Computed values

Q: What does r2SCAN+rVV10 with HSE06 band edges give for fluorine on the tellurium site (F_Te) in monoclinic BiIn3Te6 (P2_1/m) (2e site at (0.21, 0.25, 0.57), most favorable growth conditions for the defect) (remark: further charges may be stable)?
A: The defect formation energy ΔHD,q (q = +1, EF = EV) is 0.76 eV and the defect formation energy ΔHD,q (q = -1, EF = EV) is 1.21 eV.

Task: estimate the r2SCAN with HSE06 band edges result for chlorine on the oxygen site (Cl_O) in rhombohedral K2Ge(IO3)6 (R-3) (Wyckoff position 18f (0.05, 0.57, 0.36), chemical potentials set by the host's decomposition products) (remark: further charges may be stable).
Answer: defect formation energy ΔHD,q (q = +1, EF = EV) 0.29 eV, defect formation energy ΔHD,q (q = 0, EF = EV) 3.20 eV and defect formation energy ΔHD,q (q = -1, EF = EV) 6.05 eV

Q: What does r2SCAN+rVV10 with HSE06 band edges give for interstitial O in Bi2OS2 (P4/nmm) (in the growth that favours it most)?
A: The defect formation energy ΔHD,q (q = +2, EF = EV) is 1.64 eV, the defect formation energy ΔHD,q (q = +1, EF = EV) is 1.61 eV and the defect formation energy ΔHD,q (q = 0, EF = EV) is 1.56 eV.

Q: What does r2SCAN with HSE06 band edges give for lithium on the calcium site (Li_Ca) in monoclinic SrCa4O5 (C2/m) (4i site, fractional coordinates 0.4, 0, 0.6, growth regime where this defect forms most readily)?
A: The defect formation energy ΔHD,q (q = +2, EF = EV) is 1.50 eV, the defect formation energy ΔHD,q (q = 0, EF = EV) is 1.63 eV and the defect formation energy ΔHD,q (q = -1, EF = EV) is 2.52 eV.

Task: estimate the r2SCAN with HSE06 band edges result for antisite platinum on the lanthanum sublattice (Pt_La) in tetragonal BaLa2PtO5 (P4/mbm) (Δμ at the growth limit of lowest defect ΔHf).
Answer: defect formation energy ΔHD,q (q = 0, EF = EV) 2.50 eV, defect formation energy ΔHD,q (q = -1, EF = EV) 3.48 eV, defect formation energy ΔHD,q (q = -2, EF = EV) 5.26 eV and defect formation energy ΔHD,q (q = -3, EF = EV) 7.33 eV

Task: estimate the r2SCAN with HSE06 band edges result for an oxygen vacancy defect (Vac_O) in monoclinic CdSO4·H2O (P2_1/c) (4e site at (0.28, 0.1, 0.23), most favorable growth conditions for the defect) (remark: further charges may be stable).
Answer: defect formation energy ΔHD,q (q = +2, EF = EV) -2.87 eV and defect formation energy ΔHD,q (q = 0, EF = EV) 2.09 eV

Q: What does r2SCAN+rVV10 with HSE06 band edges give for F on Se's site in Ge2TeSe (Pm) (in the growth that favours it most)?
A: The defect formation energy ΔHD,q (q = +1, EF = EV) is 1.52 eV, the defect formation energy ΔHD,q (q = 0, EF = EV) is 1.28 eV and the defect formation energy ΔHD,q (q = -1, EF = EV) is 1.28 eV.

Q: What does r2SCAN+rVV10 with HSE06 band edges give for the mercury self-interstitial (Hg_i) in monoclinic Hg(NO3)(OH) (P2_1/c) (μi fixed by the host's decomposition phases) (remark: further charges may be stable)?
A: The defect formation energy ΔHD,q (q = +2, EF = EV) is -1.93 eV and the defect formation energy ΔHD,q (q = 0, EF = EV) is 2.19 eV.

Task: estimate the r2SCAN+rVV10 with HSE06 band edges result for fluorine on the selenium site (F_Se) in tetragonal In2TeSe2 (I4_1md) (Δμ at the growth limit of lowest defect ΔHf).
Answer: defect formation energy ΔHD,q (q = +1, EF = EV) -0.03 eV and defect formation energy ΔHD,q (q = -1, EF = EV) 2.56 eV

Task: estimate the r2SCAN+rVV10 with HSE06 band edges result for Li on Zn's site in ZnTe (P63mc) (site 2b at 1/3 2/3 0.38, in the growth that favours it most).
Answer: defect formation energy ΔHD,q (q = 0, EF = EV) 0.87 eV and defect formation energy ΔHD,q (q = -1, EF = EV) 0.95 eV

Q: What does r2SCAN+rVV10 with HSE06 band edges give for antisite zinc on the magnesium sublattice (Zn_Mg) in monoclinic MgZnSe2 (Cm) (Wyckoff site 2a, (x, y, z) = (0.25, 0, 0.74), atomic chemical potentials minimizing the defect formation energy)?
A: The defect formation energy ΔHD,q (q = 0, EF = EV) is -0.03 eV.

Task: estimate the r2SCAN with HSE06 band edges result for magnesium on the gallium site (Mg_Ga) in hexagonal Ca6GaN5 (P6_3/mcm) (Δμ at the growth limit of lowest defect ΔHf) (remark: further charges may be stable).
Answer: defect formation energy ΔHD,q (q = 0, EF = EV) 1.81 eV and defect formation energy ΔHD,q (q = -1, EF = EV) 2.44 eV

Task: estimate the r2SCAN with HSE06 band edges result for interstitial H in RbGaCr2O8 (C2/m) (in equilibrium with the phases into which the crystal would decompose).
Answer: defect formation energy ΔHD,q (q = +1, EF = EV) -1.23 eV, defect formation energy ΔHD,q (q = 0, EF = EV) 1.02 eV and defect formation energy ΔHD,q (q = -1, EF = EV) 4.36 eV

Task: estimate the r2SCAN+rVV10 with HSE06 band edges result for antisite silver on the magnesium sublattice (Ag_Mg) in tetragonal AgMg2AlTe4 (I-42m) (Δμ at the growth limit of lowest defect ΔHf) (remark: further charges may be stable).
Answer: defect formation energy ΔHD,q (q = 0, EF = EV) 0.73 eV and defect formation energy ΔHD,q (q = -1, EF = EV) 1.39 eV

Task: estimate the r2SCAN+rVV10 with HSE06 band edges result for a silver vacancy defect (Vac_Ag) in monoclinic Ag2CdGeTe3Se (Cm) (Δμ at the growth limit of lowest defect ΔHf).
Answer: defect formation energy ΔHD,q (q = 0, EF = EV) 0.42 eV and defect formation energy ΔHD,q (q = -1, EF = EV) 0.46 eV

Task: estimate the r2SCAN with HSE06 band edges result for S on F's site in alpha-KHF2 (I4/mcm) (in the growth that favours it most) (remark: further charges may be stable).
Answer: defect formation energy ΔHD,q (q = +3, EF = EV) -7.30 eV, defect formation energy ΔHD,q (q = +2, EF = EV) -4.32 eV, defect formation energy ΔHD,q (q = 0, EF = EV) 2.80 eV and defect formation energy ΔHD,q (q = -1, EF = EV) 8.06 eV

Q: What does r2SCAN with HSE06 band edges give for F on Te's site in BeTe (F-43m) (in the growth that favours it most)?
A: The defect formation energy ΔHD,q (q = +1, EF = EV) is 1.57 eV, the defect formation energy ΔHD,q (q = 0, EF = EV) is 3.37 eV, the defect formation energy ΔHD,q (q = -1, EF = EV) is 5.18 eV, the defect formation energy ΔHD,q (q = -2, EF = EV) is 7.19 eV and the defect formation energy ΔHD,q (q = -3, EF = EV) is 10.70 eV.

Task: estimate the r2SCAN with HSE06 band edges result for a zinc vacancy defect (Vac_Zn) in trigonal Ca3Cu2Zn2As4 (P-3m1) (Δμ at the growth limit of lowest defect ΔHf).
Answer: defect formation energy ΔHD,q (q = 0, EF = EV) 0.12 eV, defect formation energy ΔHD,q (q = -1, EF = EV) 0.13 eV and defect formation energy ΔHD,q (q = -2, EF = EV) 0.17 eV

Q: What does r2SCAN with HSE06 band edges give for the sulfur self-interstitial (S_i) in tetragonal Al2S3 (I4_1/amd) (Δμ at the growth limit of lowest defect ΔHf) (remark: further charges may be stable)?
A: The defect formation energy ΔHD,q (q = 0, EF = EV) is 2.41 eV, the defect formation energy ΔHD,q (q = -1, EF = EV) is 5.44 eV and the defect formation energy ΔHD,q (q = -2, EF = EV) is 7.12 eV.

Q: What does r2SCAN+rVV10 with HSE06 band edges give for a gallium vacancy defect (Vac_Ga) in rhombohedral Ga4AlSb5 (R3m) (Wyckoff site 3a, (x, y, z) = (0, 0, 0), atomic chemical potentials minimizing the defect formation energy) (remark: further charges may be stable)?
A: The defect formation energy ΔHD,q (q = -2, EF = EV) is 2.53 eV and the defect formation energy ΔHD,q (q = -3, EF = EV) is 3.24 eV.

Task: estimate the r2SCAN with HSE06 band edges result for antisite gallium on the nitrogen sublattice (Ga_N) in wurtzite GaN (Δμ at the growth limit of lowest defect ΔHf) (remark: further charges may be stable).
Answer: defect formation energy ΔHD,q (q = -2, EF = EV) 12.42 eV

Q: What does r2SCAN+rVV10 with HSE06 band edges give for Mg on In's site in AgZnInTe3 (Cm) (in the growth that favours it most)?
A: The defect formation energy ΔHD,q (q = 0, EF = EV) is 0.55 eV and the defect formation energy ΔHD,q (q = -1, EF = EV) is 0.58 eV.

Task: estimate the r2SCAN+rVV10 with HSE06 band edges result for antisite selenium on the sulfur sublattice (Se_S) in orthorhombic Cd4SeS3 (Pmn2_1) (4b (0.25 0.33 0.11), allowed μi giving the lowest defect E_form).
Answer: defect formation energy ΔHD,q (q = +2, EF = EV) 0.85 eV and defect formation energy ΔHD,q (q = 0, EF = EV) 0.06 eV

Task: estimate the r2SCAN with HSE06 band edges result for interstitial Y in Y(CN2)F (P21/m) (in equilibrium with the phases into which the crystal would decompose).
Answer: defect formation energy ΔHD,q (q = +3, EF = EV) -3.02 eV, defect formation energy ΔHD,q (q = +2, EF = EV) -0.20 eV, defect formation energy ΔHD,q (q = +1, EF = EV) 1.99 eV and defect formation energy ΔHD,q (q = 0, EF = EV) 5.44 eV